Simulation summary

Ti2Mn3Fe [P63/mmc]; r2SCAN; nearest neighbours (Mn–Mn): 2.36 Å; nearest neighbours (Mn–Fe): 2.42 Å; nearest neighbours (Ti–Mn): 2.81 Å
Ca3Au8In [R3m]; r2SCAN; reflectance (450 nm): 55 %; reflectance (550 nm): 55 %; reflectance (633 nm): 67 %; reflectance (650 nm): 69 %